[HSE06] ordered Ba1.5Ca0.5ReN3 (P-3m1, no. 164): calculated smallest direct gap = 2.46 eV, bandgap calculated with spin–orbit coupling (SOC) = 2.41 eV, calculated minimum direct band gap with spin-orbit coupling = 2.41 eV
[PBEsol+DMFT] Ni3Pd (Fmmm, no. 69): largest lasting magnetic moment of any d shell in the paramagnetic regime = 0.474 μ_B, max. instantaneous d moment = 1.046 μ_B, mass enhancement factor = 2.703
[r2SCAN] CaMg14Bi (Amm2, no. 38): Ca 3d partial density of states at the Fermi level per eV per Ca atom = 0.66, Bi 6s partial density of states at the Fermi level per eV per Bi atom = 0.011, Bi 6p partial density of states at the Fermi level per eV per Bi atom = 0.29
[BEEF-vdW] V5MoN6 (P-62m, no. 189): mean atomic volume = 9 Å³/atom